Calculated properties

Q: What does DFT (r2SCAN) give for Y$_2$H$_3$F [Pn-3m]?
A: The volume of the unit cell (Z = 2) is 148.8 Å³.

Q: What does hybrid DFT (HSE06) give for Cu$_2$SiSe$_3$ [Cmc2$_1$]?
A: The volume of the unit cell (Z = 4) is 505.9 Å³.

Task: estimate the rVV10 result for NdOAt [P4/nmm].
Answer: volume of the unit cell (6 atoms) 161.3 Å³ and volume per atom 26.89 Å³

Q: What does MACE-MPA-0 (machine-learned potential) give for K$_2$Na$_2$OCl$_2$ [I4/mmm]?
A: The volume of the unit cell (Z = 2) is 377.1 Å³.

Task: estimate the SevenNet-l3i5 (machine-learned potential) result for Cd4SSeTe2 [Amm2].
Answer: volume of the unit cell (16 atoms) 511.3 Å³

Task: estimate the r2SCAN+U result for Rb$_2$YTiCl$_6$ [P-3m1].
Answer: volume of the unit cell 288.5 Å³ and number of atoms in the cell 10

Task: estimate the hybrid DFT (HSE06) result for CTGS (Ca$_3$Ga$_3$TaSi$_2$O$_{14}$).
Answer: volume of the unit cell 285.2 Å³ and number of formula units Z 1

Task: estimate the PET-OMat-S (machine-learned potential) result for SrAuSi3 [Fmm2].
Answer: volume of the unit cell 394.9 Å³ and number of formula units Z 4

Q: What does r2SCAN+rVV10 give for LaGeBr [P-3m1]?
A: The volume of the unit cell is 175.4 Å³ and the number of atoms in the cell is 6.

Q: What does DFT (r2SCAN) give for La$_2$Ga$_3$Ge [P-6m2]?
A: The volume of the unit cell (6 atoms) is 141.3 Å³ and the volume per atom is 23.55 Å³.

Q: What does DFT (r2SCAN) give for La2AgZn [Fm-3m]?
A: The volume of the unit cell (Z = 4) is 436.5 Å³.

Q: What does DFT (PBE) give for HgZnTe$_2$ [R3m]?
A: The volume of the unit cell (hexagonal axes, 12 atoms) is 402.2 Å³.

Q: What does DFT (PBEsol) give for Ba$_4$Sn$_3$Ge$_9$ [Cm]?
A: The volume of the unit cell is 806.1 Å³ and the number of atoms in the cell is 32.

Q: What does DFT (PBEsol) give for MgCd$_2$Zn$_3$O$_6$ [Cm]?
A: The volume of the unit cell (Z = 2) is 316.0 Å³ and the volume per atom is 13.17 Å³.

Q: What does PBE+U give for Ba$_3$Gd$_2$WO$_9$ [Immm]?
A: The volume of the unit cell is 990.0 Å³ and the number of formula units Z is 4.

Q: What does PET-OMat-S (machine-learned potential) give for VPtNi [C2/c]?
A: The volume of the unit cell (12 atoms) is 157.3 Å³.

Q: What does MACE-MPA-0 (machine-learned potential) give for MnTe [P63/mmc]?
A: The volume of the unit cell is 95.69 Å³ and the number of formula units Z is 2.

Q: What does PET-OMAD-S (machine-learned potential) give for Mg$_2$Sc$_6$N [Fm-3m]?
A: The volume of the unit cell is 740.1 Å³ and the number of formula units Z is 4.

Q: What does DFT (r2SCAN) give for Li$_{13}$Cd$_3$ [Amm2]?
A: The volume of the unit cell is 607.7 Å³ and the number of formula units Z is 2.

Q: What does DFT (r2SCAN) give for TiNb$_2$Si$_2$C$_5$ [P3m1]?
A: The volume of the unit cell is 124.1 Å³ and the number of formula units Z is 1.

Task: estimate the rSCAN result for HfSiC$_2$ [P3m1].
Answer: volume of the unit cell (4 atoms) 52.15 Å³

Q: What does DFT (PBEsol) give for ZrRhSb [F-43m]?
A: The volume of the unit cell (Z = 4) is 244.3 Å³.

Q: What does DFT (PBE) give for wurtzite-derived Zn$_2$PN$_3$?
A: The volume of the unit cell is 258.0 Å³, the number of atoms in the cell is 24 and the volume per atom is 10.75 Å³.

Task: estimate the MS2 result for orthorhombic SmAlO$_3$.
Answer: volume of the unit cell 207.0 Å³ and number of formula units Z 4

Q: What does DFT (r2SCAN) give for NiMn$_2$S$_4$ [C2/m]?
A: The volume of the unit cell (Z = 2) is 228.8 Å³ and the volume per atom is 16.34 Å³.

Q: What does DFT (PBEsol) give for BaGeF$_6$ [Fm-3m]?
A: The volume of the unit cell (Z = 4) is 668.1 Å³.

Q: What does hybrid DFT (HSE06) give for Li2AuAlSb2 [Pna2_1, #33]?
A: The volume of the unit cell (Z = 4) is 506.6 Å³.

Q: What does r2SCAN+rVV10 give for Sc$_4$C$_3$ [I-43d]?
A: The volume of the unit cell is 370.4 Å³ and the number of atoms in the cell is 28.

Task: estimate the DFT (r2SCAN) result for YZr$_3$B$_8$ [P6/mmm].
Answer: volume of the unit cell 128.4 Å³ and number of atoms in the cell 12

Q: What does TM give for SiSe$_2$ [C2]?
A: The volume of the unit cell is 742.9 Å³ and the number of atoms in the cell is 24.

Q: What does SevenNet-0 (machine-learned potential) give for Ca$_2$GdIr [Cmcm]?
A: The volume of the unit cell (16 atoms) is 476.5 Å³ and the volume per atom is 29.78 Å³.

Task: estimate the r2SCAN+rVV10 result for Si$_2$S$_3$ [R-3].
Answer: volume of the unit cell (hexagonal axes, Z = 6) 610.1 Å³